Simulation summary

DFT (r2SCAN) run on (100)-oriented PbMgCa surface (space group Pnma, no. 62), outermost layer Ca, subsurface Mg finished: perpendicular relaxation of the outermost calcium atoms away from the slab's central plane = -0.30 Å
DFT (r2SCAN) run on Mg2PdO4 (space group Cmmm), (110) surface, ending in half a plane of Mg over 2 O finished: perpendicular relaxation of the outermost magnesium atoms away from the slab's central plane = -0.37 Å
DFT (r2SCAN) run on (101̄0)-oriented MgCaBaF₆ surface (space group P3̄1c, no. 163), outermost layer Ca (out of CaMg), subsurface 2 F, 2 F, Mg (out of CaMg) and 2 F finished: perpendicular relaxation of the outermost calcium atoms away from the slab's central plane = -0.22 Å
r2SCAN+U run on (111)-oriented FeCaBaF₇ surface (space group P2/c, no. 13), outermost layer F, subsurface 3 F finished: perpendicular relaxation of the outermost fluorine atoms away from the slab's central plane = -0.17 Å